When KCN4HO5 [Cc] is calculated with DFT-r2SCAN, the mean net atomic charge of K from Bader analysis is 0.90 e, the mean net atomic charge of C from Bader analysis is 1.93 e, the mean net atomic charge of N from Bader analysis is -0.01 e, the mean net atomic charge of H from Bader analysis is 0.53 e and the mean net atomic charge of O from Bader analysis is -0.66 e.

We ran DFT-r2SCAN on SrCaSbF2 [I4mm, no. 107] and found that its mean net atomic charge of Sr from Bader analysis is 1.56 e, its mean net atomic charge of Ca from Bader analysis is 1.58 e, its mean net atomic charge of Sb from Bader analysis is -1.41 e and its mean net atomic charge of F from Bader analysis is -0.87 e.

When CaIrIn2Ga2 [Pmma, no. 51] is calculated with DFT-r2SCAN, the mean net atomic charge of Ca from Bader analysis is 1.37 e, the mean net atomic charge of Ir from Bader analysis is -1.51 e, the mean net atomic charge of In from Bader analysis is -0.05 e and the mean net atomic charge of Ga from Bader analysis is 0.11 e.

We ran r2SCAN+U on CaNi4O8 [R-3m] and found that its mean net atomic charge of Ca from Bader analysis is 1.66 e, its mean net atomic charge of Ni from Bader analysis is 1.48 e and its mean net atomic charge of O from Bader analysis is -0.95 e.

We ran r2SCAN+rVV10 on FrCuSb2S4 [C2/c, no. 15] and found that its mean net atomic charge of Fr from Bader analysis is 0.83 e, its mean net atomic charge of Cu from Bader analysis is 0.52 e, its mean net atomic charge of Sb from Bader analysis is 1.15 e and its mean net atomic charge of S from Bader analysis is -0.91 e.

We ran DFT-r2SCAN on Sc3Sn7 [Cmmm, no. 65] and found that its mean net atomic charge of Sc from Bader analysis is 1.44 e and its mean net atomic charge of Sn from Bader analysis is -0.62 e.

When LaBi3V4O16 [C222, no. 21] is calculated with DFT-r2SCAN, the mean net atomic charge of La from Bader analysis is 2.26 e, the mean net atomic charge of Bi from Bader analysis is 2.15 e, the mean net atomic charge of V from Bader analysis is 2.25 e and the mean net atomic charge of O from Bader analysis is -1.11 e.

When Zr4Ni2H9 [P-1, no. 2] is calculated with DFT-r2SCAN, the mean net atomic charge of Zr from Bader analysis is 1.71 e, the mean net atomic charge of Ni from Bader analysis is -0.58 e and the mean net atomic charge of H from Bader analysis is -0.63 e.

When Y2TaRuSi2 [P-4m2, no. 115] is calculated with DFT-r2SCAN, the mean net atomic charge of Y from Bader analysis is 1.47 e, the mean net atomic charge of Ta from Bader analysis is 1.04 e, the mean net atomic charge of Ru from Bader analysis is -1.01 e and the mean net atomic charge of Si from Bader analysis is -1.49 e.

We ran DFT-r2SCAN on Fe2VS4 [Cm, no. 8] and found that its mean net atomic charge of Fe from Bader analysis is 1.20 e, its mean net atomic charge of V from Bader analysis is 1.48 e and its mean net atomic charge of S from Bader analysis is -0.97 e.

We ran DFT-r2SCAN on Ti6Mo2Zn [C2/m, no. 12] and found that its mean net atomic charge of Ti from Bader analysis is 0.74 e, its mean net atomic charge of Mo from Bader analysis is -1.54 e and its mean net atomic charge of Zn from Bader analysis is -1.37 e.

We ran DFT-r2SCAN on Ir2MoIn [P4/mmm] and found that its mean net atomic charge of Ir from Bader analysis is -0.85 e, its mean net atomic charge of Mo from Bader analysis is 1.00 e and its mean net atomic charge of In from Bader analysis is 0.69 e.

When EuIn [P4/mmm, no. 123] is calculated with DFT-r2SCAN, the mean net atomic charge of Eu from Bader analysis is 1.16 e and the mean net atomic charge of In from Bader analysis is -1.16 e.

When Ca4Pt2Ag [R-3m] is calculated with DFT-r2SCAN, the mean net atomic charge of Ca from Bader analysis is 1.32 e, the mean net atomic charge of Pt from Bader analysis is -2.21 e and the mean net atomic charge of Ag from Bader analysis is -0.86 e.

We ran DFT-r2SCAN on Sr2Au3GaAl4 [P-4m2, no. 115] and found that its mean net atomic charge of Sr from Bader analysis is 1.39 e, its mean net atomic charge of Au from Bader analysis is -2.51 e, its mean net atomic charge of Ga from Bader analysis is -0.94 e and its mean net atomic charge of Al from Bader analysis is 1.42 e.

We ran DFT-r2SCAN on VB3 [R-3m, no. 166] and found that its mean net atomic charge of V from Bader analysis is 1.28 e and its mean net atomic charge of B from Bader analysis is -0.43 e.

When SrPdScSe3 [Cmcm, no. 63] is calculated with DFT-r2SCAN, the mean net atomic charge of Sr from Bader analysis is 1.51 e, the mean net atomic charge of Pd from Bader analysis is -0.13 e, the mean net atomic charge of Sc from Bader analysis is 1.78 e and the mean net atomic charge of Se from Bader analysis is -1.05 e.

When Co2NpCl8 [C2/c, no. 15] is calculated with r2SCAN+U+rVV10, the mean net atomic charge of Co from Bader analysis is 1.28 e, the mean net atomic charge of Np from Bader analysis is 2.33 e and the mean net atomic charge of Cl from Bader analysis is -0.61 e.

When CaAgAsO4 [Cmcm, no. 63] is calculated with DFT-r2SCAN, the mean net atomic charge of Ag from Bader analysis is 0.66 e, the mean net atomic charge of Ca from Bader analysis is 1.65 e, the mean net atomic charge of As from Bader analysis is 2.81 e and the mean net atomic charge of O from Bader analysis is -1.28 e.

We ran r2SCAN+rVV10 on Cs4Bi2S5 [Cm] and found that its mean net atomic charge of Cs from Bader analysis is 0.80 e, its mean net atomic charge of Bi from Bader analysis is 1.05 e and its mean net atomic charge of S from Bader analysis is -1.06 e.

When NiZr2Se4 [Cm, no. 8] is calculated with DFT-r2SCAN, the mean net atomic charge of Ni from Bader analysis is 0.16 e, the mean net atomic charge of Zr from Bader analysis is 1.92 e and the mean net atomic charge of Se from Bader analysis is -1.00 e.

We ran r2SCAN+rVV10 on hexagonal CdTe and found that its mean net atomic charge of Cd from Bader analysis is 0.61 e and its mean net atomic charge of Te from Bader analysis is -0.61 e.

We ran DFT-r2SCAN on Hf2AgAu [Pmma, no. 51] and found that its mean net atomic charge of Hf from Bader analysis is 0.91 e, its mean net atomic charge of Ag from Bader analysis is -0.64 e and its mean net atomic charge of Au from Bader analysis is -1.18 e.

We ran DFT-r2SCAN on Ta4Nb2In3C3 [C2/c, no. 15] and found that its mean net atomic charge of Ta from Bader analysis is 1.27 e, its mean net atomic charge of Nb from Bader analysis is 1.19 e, its mean net atomic charge of In from Bader analysis is -0.51 e and its mean net atomic charge of C from Bader analysis is -1.98 e.